Hg5ZnSe5Te in P3, on the lattice of Cd5ZnSe5Te; ωB97X; calculated smallest valence-to-conduction band gap at the same k-point 4.209 eV
VTiO₄ in P1, triclinic; r2SCAN+U; electron effective mass 2.80 m0
Ga₄MnZnSe₈ in C2, monoclinic, at 600 kelvin; r2SCAN+rVV10; phonon thermal conductivity (κ_ph) 2.9 W/m·K; phonon thermal conductivity of the isotopically pure crystal 3.0 W/m·K; lattice thermal conductivity κ_L for 100 nm grains 2.0 W/m·K; phononic thermal diffusivity 1.7 mm²/s; constant-volume volumetric heat capacity ρc_v 1.69 MJ/(m³ K); heat-capacity-weighted anharmonic phonon linewidth as a percentage of frequency 2.0
Ni4Ge3Si in P21/m, at 600 K; r2SCAN; third-order force as a percentage of the second-order force for classical thermal displacements 28; percentage share of four-phonon interactions in the scattering of heat-conducting phonons 8; percentage contribution of tunneling to thermal conductivity 13
2H-gallium phosphide; r2SCAN; hull distance 10 meV/atom; cohesive energy E_c 3.63 eV/atom; ρ_calc 4.13 g/cm³ [expt.: GaP (F-43m): cohesive energy = 163 kcal/mol, density = 4.125 g/cm³ (polycrystal, pycnometer)]
NiVB₂O₆ in P1̄, triclinic; r2SCAN+U; average partial charge on nickel by Bader partitioning 1.41 e; average partial charge on vanadium by Bader partitioning 2.29 e; average partial charge on boron by Bader partitioning 2.43 e; average partial charge on oxygen by Bader partitioning -1.43 e
hexagonal InNi₃; MACE-MPA-0 (machine-learned potential); shear modulus (VRH average) 56.56 GPa; VRH-averaged elastic modulus E 150.8 GPa; elastic stiffness c11 215.9 GPa; elastic stiffness c12 122.0 GPa; elastic stiffness c13 103.3 GPa; elastic stiffness c33 271.4 GPa
SbO₅As in P2₁2₁2₁, orthorhombic; r2SCAN; electron effective mass for density of states calculations 0.43 m0; effective density of states in the conduction band at room temperature 7e+18 per cm³; energy difference between the first and second conduction bands 1.71 eV; hole effective mass m_p* 7.5 m0; m_h* (DOS) 13 m0; valence band effective density of states N_v at room temperature 1.2e+21 per cm³
Rb2TeCl4I2 in I4/m; r2SCAN; average volume per atom 36.3 Å3/atom
Al₂Rb₄O₅ in P2₁/c, monoclinic; r2SCAN; incompressibility 48 GPa
a-Si–Ti–Ca–B–O (19.9 at.% Si, 7.4 at.% Ti, 4.6 at.% Ca, 3.5 at.% B and 64.5 at.% O); r2SCAN+rVV10 (remark: a learned potential made the glass; this method failed its lab check; its conductivities tend to be low); k_AF (T = 300 K) 0.799 W/m·K; thermal diffusivity coefficient at room temperature 0.423 mm²/s
HfNb₃P₆O₂₄ in R3, rhombohedral; r2SCAN; saturation magnetisation μ_0M_s 0.024 T
CuPd₄Ni₃ in P4mm, tetragonal, double counting: fixed, bands: pbesol, kelvin: 600; PBEsol+DMFT at 600 K with a fixed double counting; percentage of magnetic-ion-derived states at the poorer edge of the DMFT gap E_g, reported as 0 if E_g is zero or set by a wide band 0.00 %
Ag2AcLaSe4 in P2/m; r2SCAN; electron effective mass 0.21 m0
orthorhombic potassium perchlorate; r2SCAN (remark: without LO-TO splitting); ω_max(Γ) 1194 cm^-1
quadruple perovskite Fe₄Cu₃NdO₁₂; r2SCAN+U; ρ_calc 6.14 g/cm³; signed distance to the hull of all other phases (positive above) 21 meV/atom